Computed values

| formula | symmetry | system | theory | remark | result |
|---|---|---|---|---|---|
| Ti2RhIrAs2 | Pm | Sn on As's site, site 1b at 0.62 0.5 0.38, in the growth that favours it most | r²SCAN with HSE06 band edges | - | formation energy in the 0 charge state with the Fermi level at the valence band maximum 0.71 eV; formation energy in the -1 charge state with the Fermi level at the valence band maximum 0.73 eV |
| Bi$_{3}$LuO$_{6}$ | R$\bar{3}$, no. 148 | native Lu interstitial, in the growth that favours it most | r²SCAN with HSE06 band edges | further charges may be stable | formation energy in the +3 charge state with the Fermi level at the valence band maximum -3.05 eV; formation energy in the +1 charge state with the Fermi level at the valence band maximum 1.22 eV |
| Ba2LaAg5S6 | C2/m | Ba vacancy, in the growth that favours it most | r²SCAN with HSE06 band edges | further charges may be stable | formation energy in the +2 charge state with the Fermi level at the valence band maximum 1.75 eV; formation energy in the -2 charge state with the Fermi level at the valence band maximum 2.56 eV |
| La$_{2}$SiO$_{4}$Se | Pbcm, no. 57 | F dopant on an O site, site 8e at 0.23 0.58 0.03, in the growth that favours it most | r²SCAN with HSE06 band edges | - | formation energy in the +1 charge state with the Fermi level at the valence band maximum -0.28 eV; formation energy in the -1 charge state with the Fermi level at the valence band maximum 4.67 eV |
| rhombohedral Sb$_{2}$Te$_{3}$ | - | I dopant on a Te site, site 6c at 0 0 0.21, in the growth that favours it most | r²SCAN+rVV10 with HSE06 band edges | further charges may be stable | formation energy in the +1 charge state with the Fermi level at the valence band maximum 0.68 eV; formation energy in the 0 charge state with the Fermi level at the valence band maximum 1.12 eV |
| Sc$_{2}$Se$_{3}$O$_{10}$ | P2$_{1}$/c, no. 14 | C dopant on an O site, site 4e at 0.27 0.72 0.88, in equilibrium with the phases into which the crystal would decompose | r²SCAN with HSE06 band edges | - | formation energy in the -1 charge state with the Fermi level at the valence band maximum 7.21 eV; formation energy in the -2 charge state with the Fermi level at the valence band maximum 11.09 eV |
| WMg$_{3}$N$_{4}$ | Pmn2$_{1}$, no. 31 | W on the Mg site, site 4b at 0.25 0.33 0.5, in the growth that favours it most | r²SCAN with HSE06 band edges | - | formation energy in the 0 charge state with the Fermi level at the valence band maximum 4.91 eV; formation energy in the -1 charge state with the Fermi level at the valence band maximum 9.03 eV |
| NbAu$_{3}$Te$_{4}$ | P$\bar{4}$3m, no. 215 | native Nb interstitial, in the growth that favours it most | r²SCAN+rVV10 with HSE06 band edges | - | formation energy in the +3 charge state with the Fermi level at the valence band maximum 2.40 eV; formation energy in the +2 charge state with the Fermi level at the valence band maximum 2.30 eV; formation energy in the +1 charge state with the Fermi level at the valence band maximum 2.48 eV; formation energy in the 0 charge state with the Fermi level at the valence band maximum 3.42 eV; formation energy in the -1 charge state with the Fermi level at the valence band maximum 4.53 eV |